Computed values

formula  symmetry  functional  result
SSe₂Ta₂Te  P3m1  PBE+D3(BJ)  volume of the conventional unit cell (6 atoms) 128.9 Å³
Co₂PtSi₆  Immm  PBEsol  volume of the conventional unit cell 243.6 Å³; number of atoms in the cell 18
Br₃K₄P₃  Cm  PET-OMAD-S (machine-learned potential)  volume of the conventional unit cell (Z = 2) 780.5 Å³; volume per atom 39.02 Å³
RbSc2Hf2N5  R-3m  r2SCAN  volume of the conventional unit cell (hexagonal axes) 395.7 Å³; number of atoms in the cell 30; volume per atom 13.19 Å³
C₈H₂₀ClLiO₈  C2/c  r2SCAN+rVV10  volume of the conventional unit cell 1277 Å³; number of formula units Z 4; volume per atom 8.400 Å³
InN₄Sc₃  R3̄m  r2SCAN  volume of the conventional unit cell (hexagonal axes) 280.6 Å³; number of formula units Z 3
Bi2CdSe3Br2  C2/m  r2SCAN  volume of the conventional unit cell 515.2 Å³; number of formula units Z 2; volume per atom 32.20 Å³
Cl₆CrNaTl₂  P3̄m1  MACE-MPA-0 (machine-learned potential)  volume of the conventional unit cell (10 atoms) 299.8 Å³